Simulation summary

At the HSE06 + SOC level, SbAsTe₃ [C2/m, monoclinic] shows a Seebeck coefficient S of the undoped material in its most conductive direction at room temperature of -220 μV K⁻¹, a Seebeck coefficient S of the undoped material in its most conductive direction at 600 K of -231 μV K⁻¹, a Seebeck coefficient S of the undoped material in its most conductive direction at 900 K of -194 μV K⁻¹, a thermopower S at room temperature (undoped, direction of second-highest electrical conductivity) of 552 μV K⁻¹, a thermopower S at 600 K (undoped, direction of second-highest electrical conductivity) of 104 μV K⁻¹ and a thermopower S at 900 K (undoped, direction of second-highest electrical conductivity) of -50 μV K⁻¹.

According to HSE06 + SOC, AuO [C2/c, monoclinic] has a Seebeck coefficient α without doping (third most conductive axis, T = 300 K) of -77 μV K⁻¹, a Seebeck coefficient α without doping (third most conductive axis, T = 600 K) of -72 μV K⁻¹ and a Seebeck coefficient α without doping (third most conductive axis, T = 900 K) of -90 μV K⁻¹.

According to r2SCAN + SOC, TlTbTe₂ [R3̄m, rhombohedral] (remark: The undoped crystal's own electrons and holes change the coefficient by 10 μV/K or more up to 10¹⁸ per cm³ at 900 K, and the second set's often at heavier doping and lower temperature too. Those values hang on the gap, and on giving electrons and holes the same relaxation time. r2SCAN usually makes a gap too narrow. In the DFT code and without spin-orbit coupling, HSE06 gives these bands a gap of 0.94 eV) has an intrinsic thermopower at 600 K of 192 μV K⁻¹ and an intrinsic thermopower at 900 K of 114 μV K⁻¹.

At the r2SCAN + SOC level, CaPb₂UO₆ [P2₁/c, monoclinic] shows a Seebeck coefficient S of the undoped material in its most conductive direction at 900 K of 993 μV K⁻¹, a thermopower S at 900 K (undoped, direction of second-highest electrical conductivity) of 952 μV K⁻¹ and a Seebeck coefficient α without doping (third most conductive axis, T = 900 K) of 908 μV K⁻¹.

At the r2SCAN + SOC level, ZrSnS₃ [Pnma, orthorhombic] (remark: The undoped crystal's own electrons and holes change the coefficient by 10 μV/K or more up to 10¹⁸ per cm³ at 900 K, and the second set's often at heavier doping and lower temperature too. Those values hang on the gap, and on giving electrons and holes the same relaxation time. r2SCAN usually makes a gap too narrow. HSE06 gives these bands a gap of 1.52 eV) shows an intrinsic thermopower at 600 K of -99 μV K⁻¹ and an intrinsic thermopower at 900 K of -124 μV K⁻¹.

At the r2SCAN + SOC level, Bi3AsTe3 [P21/m] (remark: The undoped crystal's own electrons and holes change the coefficient by 10 μV/K or more up to 10²⁰ per cm³ at 300 K, up to 10²¹ at 600 K and up to 10²¹ at 900 K, and the second set's often at heavier doping and lower temperature too. Those values, of which some even have their sign reversed, hang on the overlap, and on giving electrons and holes the same relaxation time. r2SCAN can close a real gap. HSE06 gives these bands no gap) shows a Seebeck coefficient α without doping (third most conductive axis, T = 300 K) of -106 μV K⁻¹, a Seebeck coefficient α without doping (third most conductive axis, T = 600 K) of -104 μV K⁻¹ and a Seebeck coefficient α without doping (third most conductive axis, T = 900 K) of -101 μV K⁻¹.

At the HSE06 + SOC level, SrNiC₂ [Amm2, orthorhombic] shows an intrinsic Seebeck coefficient along the c axis at room temperature of 528 μV K⁻¹, an intrinsic Seebeck coefficient along the c axis at 600 K of 348 μV K⁻¹ and an intrinsic Seebeck coefficient along the c axis at 900 K of 303 μV K⁻¹.

At the HSE06 + SOC level, CaCu4As2 [R-3m] shows an intrinsic thermopower at room temperature of -12 μV K⁻¹, an intrinsic thermopower at 600 K of -21 μV K⁻¹ and an intrinsic thermopower at 900 K of -26 μV K⁻¹.

At the r2SCAN + SOC level, InAl₄Sb₅ [Imm2, orthorhombic] shows an intrinsic thermopower at 600 K of -126 μV K⁻¹ and an intrinsic thermopower at 900 K of -138 μV K⁻¹.

At the r2SCAN + SOC level, CdC₁₀N₂H₈I₂ [Cmmm, orthorhombic] shows an undoped b-axis Seebeck coefficient at 900 K of -126 μV K⁻¹ and an intrinsic Seebeck coefficient along the c axis at 900 K of 806 μV K⁻¹.

At the r2SCAN + SOC level, CuPtRhS₄ [Imma, orthorhombic] (remark: The undoped crystal's own electrons and holes change the coefficient by 10 μV/K or more up to 10¹⁹ per cm³ at 600 K and up to 10²⁰ at 900 K, and the second set's often at heavier doping and lower temperature too. Those values, of which some even have their sign reversed, hang on the gap, and on giving electrons and holes the same relaxation time. r2SCAN usually makes a gap too narrow. HSE06 gives these bands a gap of 1.32 eV) shows an intrinsic thermopower at 600 K of -434 μV K⁻¹ and an intrinsic thermopower at 900 K of -319 μV K⁻¹.

At the HSE06 + SOC level, Na2AgSb [Cmcm] shows an intrinsic thermopower at 600 K of -211 μV K⁻¹ and an intrinsic thermopower at 900 K of -215 μV K⁻¹.

At the r2SCAN + SOC level, Mg2Ga2Se5 [P-3m1] (remark: The undoped crystal's own electrons and holes change the coefficient by 10 μV/K or more up to 10¹⁸ per cm³ at 900 K, and the second set's often at heavier doping and lower temperature too. Those values hang on the gap, and on giving electrons and holes the same relaxation time. r2SCAN usually makes a gap too narrow. HSE06 gives these bands a gap of 1.24 eV) shows an a-axis Seebeck coefficient α_a (undoped, T = 600 K) of -541 μV K⁻¹, an a-axis Seebeck coefficient α_a (undoped, T = 900 K) of -384 μV K⁻¹, an intrinsic Seebeck coefficient along the c axis at 600 K of -754 μV K⁻¹ and an intrinsic Seebeck coefficient along the c axis at 900 K of -508 μV K⁻¹.

According to r2SCAN + SOC, Mg2ZnN2 [I4/mmm] (remark: The undoped crystal's own electrons and holes change the coefficient by 10 μV/K or more up to 10¹⁸ per cm³ at 600 K and up to 10¹⁹ at 900 K, and the second set's often at heavier doping and lower temperature too. Those values, of which some even have their sign reversed, hang on the gap, and on giving electrons and holes the same relaxation time. r2SCAN usually makes a gap too narrow. HSE06 gives these bands a gap of 1.33 eV) has an intrinsic thermopower at 600 K of -217 μV K⁻¹ and an intrinsic thermopower at 900 K of -138 μV K⁻¹.

According to r2SCAN + SOC, Ag2CdSiSeS3 [Cm] (remark: The undoped crystal's own electrons and holes change the coefficient by 10 μV/K or more up to 10¹⁸ per cm³ at 900 K, and the second set's often at heavier doping and lower temperature too. Those values hang on the gap, and on giving electrons and holes the same relaxation time. r2SCAN usually makes a gap too narrow. HSE06 gives these bands a gap of 1.85 eV) has a Seebeck coefficient S of the undoped material in its most conductive direction at 900 K of -319 μV K⁻¹, a thermopower S at 900 K (undoped, direction of second-highest electrical conductivity) of -545 μV K⁻¹ and a Seebeck coefficient α without doping (third most conductive axis, T = 900 K) of -654 μV K⁻¹.

According to r2SCAN + SOC, Pd₅InP [P4/mmm, tetragonal] (remark: The undoped crystal's own electrons and holes change the coefficient by 10 μV/K or more up to 10²¹ per cm³ at 300 K, up to 10²¹ at 600 K and up to 10²¹ at 900 K, and the second set's often at heavier doping and lower temperature too. Those values, of which some even have their sign reversed, hang on the overlap, and on giving electrons and holes the same relaxation time. r2SCAN can close a real gap) has an a-axis Seebeck coefficient α_a (undoped, T = 300 K) of -1 μV K⁻¹, an a-axis Seebeck coefficient α_a (undoped, T = 600 K) of -2 μV K⁻¹, an a-axis Seebeck coefficient α_a (undoped, T = 900 K) of -4 μV K⁻¹, an intrinsic Seebeck coefficient along the c axis at room temperature of -2 μV K⁻¹, an intrinsic Seebeck coefficient along the c axis at 600 K of -4 μV K⁻¹ and an intrinsic Seebeck coefficient along the c axis at 900 K of -6 μV K⁻¹.